Crystal; Symmetry; Functional; Volume of the unit cell [Å³]; Number of atoms in the cell; Volume per atom [Å³]
CoPtNi3Al5; I4mm, No. 107; CHGNet 0.3.0 (machine-learned potential); 499.1; 40; 12.48